Calculated properties

Compound & Space group & System & Theory & Remark & Result \\
\hline
Be3ZnSeTe3 & Pm & -1% biaxial strain in the (100) plane & HSE06 hybrid DFT & - & longest Se bond length in the first coordination shell 2.440 Å; lattice strain perpendicular to the (100) planes 0.476 % \\
rhombohedral La$_4$AsTe$_3$ & R$\bar{3}$m & - & OFR2 & doubtful: the k-mesh, or the interpolation on it, may be too coarse & average DOS within approximately ±0.2 eV of the Fermi level 0.550 states/eV per atom \\
monoclinic CH$_4$LiN$_3$ & P2$_1$/c & temp. 300 K & r2SCAN+rVV10 & - & lattice thermal conductivity along the b axis 4.1 W/(m K) \\
Y2ZrS5 & Pmc21 & no spin & r2SCAN+rVV10 & - & calculated minimum direct band gap 0.89 eV \\